Crystal  Space group  Case  Theory  Remark  Result
FeGa2Ta6  P-62m  -  r²SCAN  -  electronic density of states N(E_F) with SO coupling 0.46 per eV per atom
YC2  C2/m  -  r²SCAN  -  rms displacement of Y along the a axis at 298 K 0.066 Å; b-axis RMS displacement of Y at 298 K 0.074 Å; √⟨u_c²⟩ of Y at 298 K 0.069 Å; rms displacement of C along the a axis at 298 K 0.078 Å; b-axis RMS displacement of C at 298 K 0.090 Å; √⟨u_c²⟩ of C at 298 K 0.073 Å
tetragonal NbP(001)/tetragonal Si3Ge(110) [diamond structure (100)] stack  -  -  r²SCAN+rVV10 with HSE06 band edges  this method failed a lab check: a barrier's change between two metals on one substrate  n-type barrier height 0.406 eV; p-type barrier height 0.419 eV
orthorhombic YGe3(001)/D0a Cu3Al(001) interface, fit 3  -  -  r²SCAN+rVV10  -  ideal work of separation 2.12 J m-2; shortest interatomic distance across the interface 2.38 Å; contact potential difference V_CPD -0.795 eV
Sr2LaCu2GaO7  Ima2  -  r²SCAN  -  Néel temperature 209 K; MFA critical temperature T_c 367 K; Curie–Weiss θ -312 K; magnon bandwidth 432 meV; max. magnon speed 140 km s⁻¹
wurtzite aluminium arsenide  P63mc  p-type transport  HSE06 + SOC  -  Seebeck coefficient at 900 K and a carrier concentration of 1e+18 cm⁻³ 638 μV K⁻¹; Seebeck coefficient at 900 K and a carrier concentration of 1e+19 cm⁻³ 441 μV K⁻¹; Seebeck coefficient at 900 K and a carrier concentration of 1e+20 cm⁻³ 253 μV K⁻¹; Seebeck coefficient at 900 K and a carrier concentration of 1e+21 cm⁻³ 111 μV K⁻¹
Ca2MgPt3Ga4  P-4m2  -  r²SCAN  -  C11 98.7 GPa; C12 86.5 GPa; C13 88.2 GPa; C33 150 GPa; C44 37.6 GPa; C66 31.9 GPa
Y2Te4O11  C2/c  -  r²SCAN  -  yttrium phonon band centre 180 cm-1; tellurium phonon band centre 184 cm-1; oxygen phonon band centre 413 cm-1
BIr2  Fdd2  -  r²SCAN  -  product of resistivity and electron mean free path along the least favourable axis 14.1 ×10⁻¹⁶ Ω m²
Mg6PdRh2  P-3m1  -  r²SCAN  -  unscreened free-carrier plasma energy ħω_p 4.95 eV; smallest eigenvalue of the unscreened plasma frequency tensor 4.33 eV; lowest plasmon excitation energy 13.38 eV; −ε_1/ε_2 at 633 nm 0.60; solar energy absorption of an opaque layer 36 %; light transmittance τ_v of a 10 nm layer 36 %
Hf2H4SeS3  Cm  -  r²SCAN+D3(BJ)-ATM  -  formation energy per atom -1.06 eV per atom
Au2InSb  Pm  -  r²SCAN  -  min. Sb–1NN distance 2.808 Å; longest Sb bond length in the first coordination shell 2.905 Å